{"compound": "RuRhZnSn", "space_group": "F-43m", "method": "r²SCAN", "remark": "doubtful: differences from other cells or methods may come from unequal k-meshes, smearings or other settings", "frequency of the lowest Γ-point optical mode (negative values denote imaginary frequencies) [cm⁻¹]": 176.7}
{"compound": "monoclinic Ba6TeSe5", "space_group": "C2/m, monoclinic", "method": "r2SCAN+rVV10 and r2SCAN", "Fröhlich coupling constant α for holes": 2.69, "hole polaron stabilization energy [meV]": 58, "effective mass of the hole polaron [m0]": 1.2, "⟨ħω_LO⟩ [meV]": 21}
{"compound": "monoclinic Cu2ZnGeTe2S2", "space_group": "C2, monoclinic", "method": "r²SCAN", "lattice thermal conductivity along the a axis at 300 K from the Boltzmann transport equation with r2SCAN [W/(m K)]": 6.36, "lattice thermal cond. κ_latt ∥ b (T = 300 K, r2SCAN, Boltzmann eq.) [W/(m K)]": 6.43, "c-axis phonon thermal conductivity κph at T = 300 K (Boltzmann transport equation, r²SCAN meta-GGA) [W/(m K)]": 6.45, "phonon mean free path at 50% cumulative lattice thermal conductivity at 300 K (BTE, r2SCAN) [nm]": 113.3, "isotope-pure κph at T = 300 K, averaged over directions (BTE, r2SCAN) [W/(m K)]": 6.48, "relative weight of four-phonon processes in the scattering of heat-conducting phonons at 300 K (r2SCAN Boltzmann transport) [%]": 12.4}
{"compound": "cubic TiNi4Pd", "space_group": "F-43m, cubic", "method": "r²SCAN", "local magnetic moment on Ti [μ_B]": -0.23, "local magnetic moment on Ni [μ_B]": 0.39, "local magnetic moment on Pd [μ_B]": 0.05}
{"compound": "WRuAl2", "space_group": "Ama2", "method": "PBEsol", "remark": "without LO-TO splitting", "highest-frequency Γ mode without LO–TO splitting [cm⁻¹]": 402}
{"compound": "Ti2AlC MAX phase", "space_group": "P63/mmc, hexagonal", "method": "r²SCAN", "temperature coefficient of resistivity at 300 K [% per K]": 0.45, "volume resistivity at 77 K [μΩ·cm]": 0.66, "electrical resistivity ρ at 300 K of a 8 nm wire oriented along the most favourable of the three axes [μΩ·cm]": 17, "current-weighted average electron MFP ⟨ℓ⟩ at 300 K [nm]": 16, "τ_Drude (300 K) [fs]": 28, "electronic thermal conductivity κe at 300 K estimated using the Wiedemann-Franz law [W/(m K)]": 65}
{"compound": "monoclinic GeSeS", "space_group": "P21/c, monoclinic", "system": "at 300 K", "method": "r2SCAN+rVV10", "cubic-to-harmonic force ratio in percent at classical thermal displacements": 17, "percent 4-phonon contribution to τ⁻¹ of heat-carrying phonons": 11, "coherence contribution to lattice thermal conductivity in percent": 3}
{"compound": "triclinic (C4H10O2N)Cl·H2O", "space_group": "P1, triclinic", "method": "HSE06", "calculated bandgap [eV]": 6.61}
{"compound": "Fm-3m ScSe(100) on Pm-3m MgPd(111)", "method": "r2SCAN+rVV10", "ideal work of separation (W_sep) [J/m^2]": 1.79, "shortest film–substrate distance [Å]": 2.57, "work function of ScSe minus that of MgPd [eV]": -1.34}
{"compound": "ZrV26", "space_group": "Im-3m", "system": "(100) surface", "method": "r²SCAN", "E_surf [J/m^2]": 2.33}
{"compound": "chalcopyrite ZnGeN2", "system": "temperature: 300", "method": "Boltzmann equation in PET-MAD, on a structure that the potential relaxed and DFT didn't", "relative coherence contribution to the lattice thermal conductivity at 300 K (BTE, machine-learned potential) [%]": 1.00, "4ph share of the total scattering rate of heat-carrying phonons at 300 K (phonon BTE with an ML potential) [%]": 3.0, "MLIP-BTE mean free path Λ50 at 50% thermal conductivity accumulation at 300 K [nm]": 302.4, "a-axis lattice thermal conductivity at 300 K (BTE, machine-learned potential) [W/(m K)]": 62.86, "lattice thermal conductivity along the b axis at 300 K from the Boltzmann transport equation with a machine-learning potential [W/(m K)]": 62.86, "c-axis phonon thermal conductivity κph at T = 300 K (Boltzmann transport equation, MLFF) [W/(m K)]": 67.79}
{"compound": "monoclinic Sr2NpHfO6", "space_group": "C2/m, monoclinic", "method": "r2SCAN+U", "avg. Bader vol. (Sr) [Å^3]": 17.1, "avg. Bader vol. (Np) [Å^3]": 16.1, "avg. Bader vol. (Hf) [Å^3]": 9.9, "avg. Bader vol. (O) [Å^3]": 14.7}
{"compound": "K3VO3S", "space_group": "P21/m", "system": "interstitial H", "method": "r2SCAN with HSE06 band edges", "zero-phonon line (ZPL) for hole capture at q = 0 [eV]": 2.64, "dFC (hole capture, initial charge state 0) [eV]": 0.99, "avg. phonon energy (h⁺ capture at q = 0) [meV]": 69, "lower bound on the Huang–Rhys factor S for hole capture in charge state 0": 14.2, "classical hole capture barrier (q = 0) [eV]": 0.69, "peak emission energy Eem for hole capture at charge 0 (if radiative) [eV]": 1.66}
{"compound": "brannerite-type ZnV2O6", "space_group": "C2/m, monoclinic", "method": "r²SCAN", "Pugh's ductility index (B/G)": 1.62, "speed of sound (longitudinal) [km s⁻¹]": 5.04, "transverse speed of sound [km s⁻¹]": 2.93, "Debye velocity [km s⁻¹]": 3.25, "Debye characteristic temperature [K]": 433, "theoretical minimum κL [W/(m K)]": 1.2}
{"compound": "monoclinic Pr2MnTiO6", "space_group": "P21/c, monoclinic", "method": "r2SCAN+U", "K0 [GPa]": 165}
{"compound": "Cmce KO(110) on Fd-3m Ge(110)", "method": "r2SCAN+rVV10 with HSE06 band edges", "valence band step from Ge to KO [eV]": -2.38, "conduction band step from Ge to KO [eV]": 1.18}
{"compound": "K3CePu3Se8", "space_group": "R-3m", "method": "r2SCAN+rVV10", "average Bader charge of K [e]": 0.81, "average Bader charge of Ce [e]": 1.84, "average Bader charge of Pu [e]": 1.78, "average Bader charge of Se [e]": -1.20}
{"compound": "trigonal In2GaP3", "space_group": "P3m1, trigonal", "system": "-0.75% biaxial strain in the (0001) plane", "method": "r²SCAN", "frequency of the lowest Γ-point optical mode (negative values denote imaginary frequencies) [cm⁻¹]": 51.30, "average lattice thermal conductivity at 300 K [W/(m K)]": 38.80, "κL (⊥ c, 300 K) [W/(m K)]": 39.74, "κph ∥ c at 300 K [W/(m K)]": 36.90, "directionally averaged lattice thermal conductivity at 300 K without isotope scattering [W/(m K)]": 39.52}
{"compound": "lisiguangite (BiCuPtS3)", "system": "Pt vacancy defect (Vac(Pt)), in the growth that favours it most", "method": "r2SCAN with HSE06 band edges", "E_form (EF at midgap) [eV]": 1.32}
{"compound": "tetragonal Cu2HgO4", "space_group": "I41/a, tetragonal", "system": "O interstitial (O(i)), in equilibrium with the phases into which the crystal would decompose", "method": "r2SCAN with HSE06 band edges", "remark": "further charges may be stable", "defect formation energy of the 0 charge state for EF at the valence band edge [eV]": 1.89}
{"compound": "tetragonal LaSe2", "space_group": "I4/mmm, tetragonal", "method": "r2SCAN+rVV10", "average interband contribution to Im(ε) in the 800–2500 nm range": 3.2}
{"compound": "Ra3CdSi2O8", "space_group": "P-3m1", "method": "r²SCAN", "formation energy relative to the convex hull [meV atom⁻¹]": 1, "cohesive energy (E_coh) [eV/atom]": 5.57, "mass density [g/cc]": 7.29, "DFT+SOC formation energy [eV/atom]": -2.889}
{"compound": "orthorhombic Pd2Au", "space_group": "Immm, orthorhombic", "method": "r²SCAN", "λe-ph": 0.279, "electron mean free path (EMFP) at 300 K [nm]": 14.47}
{"compound": "orthorhombic CaPdP2O7", "space_group": "Imma, orthorhombic", "system": "Y on the Ca site (Y(Ca))", "method": "r2SCAN with HSE06 band edges", "no. of unpaired electrons for defect charge +1": 0.00, "no. of unpaired electrons for defect charge 0": 1}
{"compound": "P63/mmc WB2(10-12)/I41/amd ScVO4(110) junction", "method": "r2SCAN+rVV10", "shortest film–substrate distance [Å]": 1.45, "interfacial dipole energy [eV]": -0.44}
{"compound": "tetragonal ErBi2O4Br", "space_group": "P4/mmm, tetragonal", "system": "at 300 K", "method": "r²SCAN", "phonon frequency below which 50% of the heat is carried [cm⁻¹]": 58, "phonon frequency below which 90% of the heat is carried [cm⁻¹]": 294}
{"compound": "tetragonal Pd9AgBi2", "space_group": "P4/mmm, tetragonal", "method": "r²SCAN", "worst-axis resistivity scaling figure of merit ρ0 × λ [×10⁻¹⁶ Ω m²]": 22.9}
{"compound": "monoclinic Sc5Ta2B12", "space_group": "C2/m, monoclinic", "method": "r²SCAN", "E_form [eV/atom]": -0.90}
{"compound": "chalcopyrite CuGaSe2(110)", "system": "4.0 Å film", "method": "PBEsol+D3", "surface ionization potential (IP) [eV]": 5.50}
{"compound": "monoclinic LaSnF7", "space_group": "P21/c, monoclinic", "system": "conduction electrons", "method": "r2SCAN with spin–orbit coupling", "largest ratio of power factor to scattering time at 300 K [×10¹⁰ W/(m K² s)]": 3.7, "largest ratio of power factor to scattering time at 600 K [×10¹⁰ W/(m K² s)]": 8.1, "largest ratio of power factor to scattering time at 900 K [×10¹⁰ W/(m K² s)]": 9.8}
{"compound": "tetragonal Cu2CdPbS4", "space_group": "I-42m, tetragonal", "method": "HSE06", "remark": "doubtful", "calculated smallest valence-to-conduction band gap at the same k-point [eV]": 0.282}
{"compound": "orthorhombic ScPdGe", "space_group": "Pnma, orthorhombic", "method": "r²SCAN", "plasma frequency ωp [eV]": 3.18, "RMS Fermi velocity [×10⁵ m/s]": 3.47, "product of resistivity and mean free path [×10⁻¹⁶ Ω m²]": 17.8, "min. plasma freq. [eV]": 2.58, "largest intraband plasma frequency [eV]": 4.04, "resistivity scaling figure of merit ρλ for the best axis [×10⁻¹⁶ Ω m²]": 10.5}